Simulation summary

r2SCAN run on UAg2Y2S6 (C2/m) finished: electron mass parallel to the b-axis = 1.9 m₀, electron m* (∥ a) = 2.6 m₀, electron effective mass perpendicular to the ab plane = 22 m₀
r2SCAN run on ScLiSe2 (R-3m) finished: effective mass of electrons in the (001) plane = 0.54 m₀, electron effective mass along c = 0.85 m₀
r2SCAN+rVV10 run on C13H15NO3 (P-1) finished: effective electron mass at 22° to the b* axis = 22 m₀, electron effective mass at 4° from the c axis = 40 m₀
r2SCAN run on MgSrGe2O6 (C2/c) finished: electron effective mass at 2° from the c axis = 0.38 m₀, electron effective mass at 2° from the normal to the bc plane = 0.42 m₀, electron mass parallel to the b-axis = 0.43 m₀
r2SCAN+rVV10 run on Cs4CdBi2 (R-3m) finished: effective mass of electrons in the (001) plane = 0.27 m₀, electron effective mass along c = 0.25 m₀
r2SCAN run on NaBiCdO4 (Imma) finished: electron m* (∥ a) = 0.37 m₀, electron effective mass along c = 0.41 m₀, electron mass parallel to the b-axis = 0.49 m₀
r2SCAN run on Sm2CeNa3S6 (C2/m) finished: electron mass parallel to the b-axis = 0.71 m₀, electron m* (∥ a) = 0.71 m₀, electron effective mass perpendicular to the ab plane = 0.76 m₀
r2SCAN+rVV10 run on dilithium naphthalenedicarboxylate (C12H6Li2O4) (P21/c) finished: electron mass parallel to the b-axis = 2.0 m₀, effective mass mn* for electrons 10° away from the a axis = 2.6 m₀, electron effective mass at 10° from c* = 9.2 m₀